First-principles data

Within r2SCAN meta-GGA, Au$_{12}$Zn$_3$Al (#123) is found to have a per-atom electron population of the occupied Au(5d) states of 9.7, a normalized first moment of the occupied Au 5d projected density of states about E$_F$ of -4.88 eV, a per-atom electron population of the occupied Zn(3d) states of 10, a normalized first moment of the occupied Zn 3d projected density of states about E$_F$ of -7.87 eV, a per-atom electron population of the occupied Al(3p) states of 2.5 and a normalized first moment of the occupied Al 3p projected density of states about E$_F$ of -4.52 eV. AgCuIn2Te4 (I-4) was studied in r2SCAN+rVV10, where its per-atom electron population of the occupied Ag(4d) states equals 9.9, its silver 4d band centre (filled states only, valence band top at zero) equals -4.06 eV, its per-atom electron population of the occupied Cu(3d) states equals 9.8, its copper 3d band centre (filled states only, valence band top at zero) equals -2.12 eV, its per-atom electron population of the occupied In(5s) states equals 1.2 and its indium 5s band centre (filled states only, valence band top at zero) equals -6.33 eV. hexagonal Y$_2$Fe$_{17}$ was studied in r2SCAN meta-GGA, where its per-atom electron population of the occupied Y(4d) states equals 2.4, its normalized first moment of the occupied Y 4d projected density of states about E$_F$ equals -2.14 eV, its per-atom electron population of the occupied Fe(3d) states equals 6.8 and its normalized first moment of the occupied Fe 3d projected density of states about E$_F$ equals -2.39 eV. Within r2SCAN meta-GGA, SrCuGaAl (#160) is found to have a per-atom electron population of the occupied Al(3p) states of 2.6 and a normalized first moment of the occupied Al 3p projected density of states about E$_F$ of -2.84 eV. Within r2SCAN+rVV10, CaSn$_2$GeTe$_4$ (#10) is found to have a per-atom electron population of the occupied Te(5s) states of 1.8, a tellurium 5s band centre (filled states only, valence band top at zero) of -11.49 eV, a per-atom electron population of the occupied Te(5p) states of 4.6 and a tellurium 5p band centre (filled states only, valence band top at zero) of -2.85 eV. KH2PO4 (Fdd2) was studied in r2SCAN meta-GGA, where its per-atom electron population of the occupied K(3p) states equals 6.0, its potassium 3p band centre (filled states only, valence band top at zero) equals -10.59 eV, its per-atom electron population of the occupied H(1s) states equals 0.4, its hydrogen 1s band centre (filled states only, valence band top at zero) equals -7.05 eV, its per-atom electron population of the occupied P(3p) states equals 1.1 and its phosphorus 3p band centre (filled states only, valence band top at zero) equals -4.76 eV. Within r2SCAN meta-GGA, HfNbSb (#62) is found to have a per-atom electron population of the occupied Sb(5p) states of 3.5 and a normalized first moment of the occupied Sb 5p projected density of states about E$_F$ of -4.50 eV. Within r2SCAN meta-GGA, Hf$_3$NiRhPdAl$_3$ (#174) is found to have a per-atom electron population of the occupied Pd(4d) states of 9.1, a normalized first moment of the occupied Pd 4d projected density of states about E$_F$ of -4.13 eV, a per-atom electron population of the occupied Al(3p) states of 2.4 and a normalized first moment of the occupied Al 3p projected density of states about E$_F$ of -3.07 eV. YRh$_2$IrC (#123) was studied in r2SCAN meta-GGA, where its per-atom electron population of the occupied C(2p) states equals 3.2 and its normalized first moment of the occupied C 2p projected density of states about E$_F$ equals -6.33 eV. Cd$_3$Ga$_2$Cl$_8$ (#12) was studied in r2SCAN+rVV10, where its per-atom electron population of the occupied Cd(4d) states equals 10, its cadmium 4d band centre (filled states only, valence band top at zero) equals -7.63 eV, its per-atom electron population of the occupied Ga(4s) states equals 1.9, its gallium 4s band centre (filled states only, valence band top at zero) equals -2.45 eV, its per-atom electron population of the occupied Ga(4p) states equals 0.8 and its per-atom electron population of the occupied Cl(3p) states equals 5.6. Within r2SCAN meta-GGA, V$_6$AuGe (#200) is found to have a per-atom electron population of the occupied V(3d) states of 4.0, a normalized first moment of the occupied V 3d projected density of states about E$_F$ of -1.52 eV, a per-atom electron population of the occupied Au(5d) states of 9.4, a normalized first moment of the occupied Au 5d projected density of states about E$_F$ of -5.96 eV, a per-atom electron population of the occupied Ge(4s) states of 1.4 and a normalized first moment of the occupied Ge 4s projected density of states about E$_F$ of -9.62 eV. RhPd$_3$Si$_2$ (#26) was studied in r2SCAN meta-GGA, where its per-atom electron population of the occupied Rh(4d) states equals 8.5, its normalized first moment of the occupied Rh 4d projected density of states about E$_F$ equals -2.53 eV, its per-atom electron population of the occupied Pd(4d) states equals 9.3, its normalized first moment of the occupied Pd 4d projected density of states about E$_F$ equals -3.85 eV, its per-atom electron population of the occupied Si(3p) states equals 2.7 and its normalized first moment of the occupied Si 3p projected density of states about E$_F$ equals -4.58 eV. Within r2SCAN+rVV10, Ba$_6$SbTe$_2$I$_3$ (#12) is found to have a per-atom electron population of the occupied Ba(5p) states of 6.0, a normalized first moment of the occupied Ba 5p projected density of states about E$_F$ of -15.00 eV, a per-atom electron population of the occupied Sb(5s) states of 1.8, a normalized first moment of the occupied Sb 5s projected density of states about E$_F$ of -8.93 eV, a per-atom electron population of the occupied Sb(5p) states of 5.0 and a normalized first moment of the occupied Sb 5p projected density of states about E$_F$ of -2.12 eV. Sr$_2$HgNpO$_6$ (#12) was studied in r2SCAN meta-GGA, where its per-atom electron population of the occupied O(2p) states equals 4.9 and its oxygen 2p band centre (filled states only, valence band top at zero) equals -2.59 eV. Within r2SCAN+rVV10, ordered RbI$_{0.25}$Br$_{0.5}$Cl$_{0.25}$ (#74) is found to have a per-atom electron population of the occupied Cl(3p) states of 5.8 and a chlorine 3p band centre (filled states only, valence band top at zero) of -1.02 eV. Within r2SCAN+rVV10, YbSiO$_2$(OH)$_2$ (#14) is found to have a per-atom electron population of the occupied Yb(5d) states of 0.7, an ytterbium 5d band centre (filled states only, valence band top at zero) of -7.66 eV, a per-atom electron population of the occupied Yb(4f) states of 13.9, an ytterbium 4f band centre (filled states only, valence band top at zero) of -0.10 eV, a per-atom electron population of the occupied H(1s) states of 0.1 and a hydrogen 1s band centre (filled states only, valence band top at zero) of -9.14 eV.